DFT results

compound  space group  functional  result
body-centered cubic V  -  BLYP  cell volume 27.81 Å³; number of atoms in the cell 2
SnPbS₄  P2₁/c  r²SCAN  cell volume (Z = 2) 322.5 Å³
SiGe  Pmma  PET-OMAD-S (machine-learned potential)  cell volume 84.95 Å³; number of formula units Z 2; volume per atom 21.24 Å³
LaPtGe  Amm2  r²SCAN  cell volume 416.0 Å³; number of formula units Z 6
HgF  I4/mmm  r²SCAN+rVV10  cell volume 142.2 Å³; number of atoms in the cell 8
Ruddlesden-Popper Ba₂PbO₄  -  LDA  cell volume (Z = 2) 243.4 Å³
SnSb  I4mm  PET-OMat-S (machine-learned potential)  cell volume (4 atoms) 123.4 Å³
PtTe  R3̄m  PBE+D3(BJ)  cell volume (hexagonal axes) 267.8 Å³; number of atoms in the cell 12; volume per atom 22.32 Å³
MoReS₄  Cm  PBE+D3(BJ)  cell volume (Z = 2) 204.6 Å³; volume per atom 17.05 Å³
HgBiAlTe₄  I4̄  PET-OMAD-S (machine-learned potential)  cell volume (14 atoms) 474.5 Å³
Y4SiBi3  I4/mmm  r²SCAN  cell volume 481.1 Å³; number of atoms in the cell 16; volume per atom 30.07 Å³
Ca2SeI2  R-3m  rev-vdW-DF2  cell volume (hexagonal axes) 503.2 Å³; number of atoms in the cell 15; volume per atom 33.55 Å³
2H-WSe₂  P6₃/mmc  LDA  cell volume (6 atoms) 116.8 Å³; volume per atom 19.47 Å³
ordered Mg₀.₂₅Cd₀.₂₅Zn₀.₅O  P3m1  LDA  cell volume 97.97 Å³; number of atoms in the cell 8
TaReTe₄  Pmmn  rev-vdW-DF2  cell volume 309.6 Å³; number of formula units Z 2; volume per atom 25.80 Å³
octahydridosilsesquioxane (Si2O3H2)  R-3  r²SCAN+D3(BJ)  cell volume (hexagonal axes) 1004 Å³; number of formula units Z 12
Pd₅Ag₃  Cmmm  PBEsol  cell volume 244.1 Å³; number of atoms in the cell 16
α-Si₃N₄  P31c  PET-MAD-S 1.6 (machine-learned potential)  cell volume 292.2 Å³; number of atoms in the cell 28
BiSnTe  P3̄m1  r²SCAN+rVV10  cell volume 405.1 Å³; number of atoms in the cell 12
Zr6AlGa2N3  C2/m  r²SCAN  cell volume 388.4 Å³; number of atoms in the cell 24
CsCl-type TmIn  -  PBE  cell volume 51.54 Å³; number of formula units Z 1; volume per atom 25.77 Å³
SbAsSe3  Pnma  r²SCAN+rVV10  cell volume 517.2 Å³; number of atoms in the cell 20
Bi₄SeTe₅  R3̄m  LDA  cell volume (hexagonal axes) 964.2 Å³; number of formula units Z 3
Li₅Cu₃S₄  P4̄2m  r²SCANh  cell volume 168.1 Å³; number of formula units Z 1
Co7NiP4  Pm  r²SCAN  cell volume (Z = 1) 127.6 Å³
HgGeSb₂  I4̄2d  PBEsol  cell volume 497.0 Å³; number of atoms in the cell 16
PdSn3P4  I-42m  r²SCAN  cell volume (16 atoms) 385.2 Å³; volume per atom 24.07 Å³
AuBiSb  P2₁3  r²SCAN+rVV10  cell volume (12 atoms) 316.4 Å³
beta-HfNCl  -  PBE  cell volume (hexagonal axes) 347.0 Å³; number of atoms in the cell 18
ordered Hf₁.₅Zr₀.₅IrGa₃  R3m  PET-OMat-S (machine-learned potential)  cell volume (hexagonal axes, 36 atoms) 607.7 Å³
ScSbS₃  Pnma  HSE06+D3  cell volume (Z = 4) 434.8 Å³; volume per atom 21.74 Å³
ordered Si₀.₅Sn₀.₅  P3̄m1  MS2  cell volume 105.4 Å³; number of atoms in the cell 4